crystal, space group, method, result, experiment
rhombohedral cobalt(III) oxide, "R3̄, no. 148", r2SCAN+U, energy above hull 114 meV/atom; density 6.08 g/cm³, Co2O3 (hexagonal): density 5.18 g/cm³
rock-salt strontium polonide, -, r2SCAN+rVV10, energy above hull 0.0 meV/atom; cohesive energy 3.96 eV/atom; density 6.23 g/cm³; formation energy with spin-orbit coupling -1.653 eV/atom, density 6.3 g/cm³ (halite type)
monoclinic RbLiSnO₂, "C2/m, no. 12", r2SCAN+rVV10, energy above hull 53 meV/atom; cohesive energy 4.02 eV/atom; density 4.42 g/cm³; formation energy with spin-orbit coupling -1.689 eV/atom, -
rhombohedral KLuTe₂, "R3̄m, no. 166", r2SCAN+rVV10, energy above hull 0.0 meV/atom; cohesive energy 4.20 eV/atom; density 5.78 g/cm³; formation energy with spin-orbit coupling -1.565 eV/atom, -
monoclinic CsLiSeO₃·2H₂O, "Cm, no. 8", r²SCAN, energy above hull 0.0 meV/atom; cohesive energy 3.72 eV/atom; density 3.15 g/cm³, -
NH4In(C2O4)2·2H2O, P6222, r2SCAN+rVV10, energy above hull 42 meV/atom; cohesive energy 4.68 eV/atom; density 2.17 g/cm³, -
triclinic C₉H₇N₃, "P1̄, no. 2", r2SCAN+rVV10, energy above hull 297 meV/atom; cohesive energy 5.16 eV/atom; density 1.36 g/cm³, -
trigonal AcHfIrO₆, "P312, no. 149", r²SCAN, energy above hull 72 meV/atom; cohesive energy 6.38 eV/atom; density 8.63 g/cm³; formation energy with spin-orbit coupling -2.607 eV/atom, -
tetragonal K₃Mn₂Cl₇, "I4/mmm, no. 139", r2SCAN+U+rVV10, energy above hull 19 meV/atom; density 2.50 g/cm³, "density 2.45 g/cm³ (K3Mn2Cl7 type, tetragonal, pycnometry)"
vacancy-ordered double perovskite rubidium hexabromopalladate, -, r2SCAN+rVV10, energy above hull 0.0 meV/atom; cohesive energy 2.82 eV/atom; density 4.59 g/cm³, -
In2VCl2F2, C2/m, r2SCAN+U+rVV10, energy above hull 47 meV/atom; density 4.36 g/cm³, -
monoclinic KNaTlI₃, "P2₁/m, no. 11", r2SCAN+rVV10, energy above hull 74 meV/atom; cohesive energy 2.68 eV/atom; density 4.49 g/cm³; formation energy with spin-orbit coupling -1.187 eV/atom, -
trigonal copper(I) iodide, "P3m1, no. 156", r2SCAN+rVV10, energy above hull 13 meV/atom; cohesive energy 2.97 eV/atom; density 6.04 g/cm³; formation energy with spin-orbit coupling -0.166 eV/atom, "CuI (F-43m): cohesive energy 2.66 eV per atom (heats of formation); CuI (marshite, F-43m): density 5.63 g/cm³, formation enthalpy -67.8 kJ/mol (298 K)"
CsH2F, Pmmn, r2SCAN+rVV10, energy above hull 35 meV/atom; cohesive energy 3.01 eV/atom; density 3.52 g/cm³, -
monoclinic RbK₂AcCl₆, "P2₁/c, no. 14", r2SCAN+rVV10, energy above hull 77 meV/atom; cohesive energy 3.94 eV/atom; density 2.95 g/cm³; formation energy with spin-orbit coupling -2.502 eV/atom, -
tetragonal K₂ZnCoF₆, "P4/mmm, no. 123", r2SCAN+U, energy above hull 1 meV/atom; density 3.94 g/cm³, -
monoclinic Cu₂SbCl₆, "C2, no. 5", r2SCAN+U+rVV10, energy above hull 80 meV/atom; density 3.47 g/cm³; formation energy with spin-orbit coupling -0.778 eV/atom, -
trigonal MoTeSe, "P3̄m1, no. 164", r2SCAN+rVV10, energy above hull 29 meV/atom; cohesive energy 4.24 eV/atom; density 7.25 g/cm³; formation energy with spin-orbit coupling -0.495 eV/atom, -
triclinic Se₂F, "P1, no. 1", r2SCAN+rVV10, energy above hull 96 meV/atom; cohesive energy 2.76 eV/atom; density 4.43 g/cm³, -
orthorhombic RbTl₂CdF₅, "Immm, no. 71", r²SCAN, energy above hull 49 meV/atom; cohesive energy 3.45 eV/atom; density 6.52 g/cm³; formation energy with spin-orbit coupling -2.251 eV/atom, -
monoclinic SrAl₂SiO₆, "C2/c, no. 15", r²SCAN, energy above hull 72 meV/atom; cohesive energy 6.30 eV/atom; density 3.37 g/cm³, -
monoclinic C₄H₈N₆, "P2₁/c, no. 14", r2SCAN+rVV10, energy above hull 265 meV/atom; cohesive energy 4.33 eV/atom; density 1.48 g/cm³, -
Pu2OBr3, C2/m, r2SCAN+rVV10, energy above hull 11 meV/atom; cohesive energy 4.81 eV/atom; density 7.90 g/cm³; formation energy with spin-orbit coupling -2.307 eV/atom, -
C4H4BrN2NaO3, C2/c, r2SCAN+rVV10, energy above hull 88 meV/atom; cohesive energy 4.83 eV/atom; density 2.27 g/cm³, -
KSrCoBr5, C2/c, r2SCAN+U+rVV10, energy above hull 66 meV/atom; density 3.45 g/cm³, -
cubic Sr₃LaAs₃, "P2₁3, no. 198", r2SCAN+rVV10, energy above hull 0.0 meV/atom; cohesive energy 4.26 eV/atom; density 5.06 g/cm³, -
orthorhombic Rb₂Ni₃S₄, "Fmmm, no. 69", r²SCAN, energy above hull 0.0 meV/atom; cohesive energy 3.91 eV/atom; density 3.93 g/cm³, -
monoclinic Mn₅VCl₁₂, "C2/m, no. 12", r2SCAN+U+rVV10, energy above hull 0.0 meV/atom; density 3.06 g/cm³, -
Na2Cu2USe4, C2/m, r²SCAN, energy above hull 3 meV/atom; cohesive energy 3.94 eV/atom; density 5.95 g/cm³, -
tetragonal lanthanum arsenate, "I4₁/a, no. 88", r²SCAN, energy above hull 8 meV/atom; cohesive energy 5.63 eV/atom; density 5.77 g/cm³, -
monoclinic CsGaTiO₄, "Cm, no. 8", r²SCAN, energy above hull 0.0 meV/atom; cohesive energy 5.41 eV/atom; density 3.95 g/cm³, -
orthorhombic Ra₂PbF₆, "Immm, no. 71", r²SCAN, energy above hull 13 meV/atom; cohesive energy 4.78 eV/atom; density 7.07 g/cm³; formation energy with spin-orbit coupling -3.509 eV/atom, -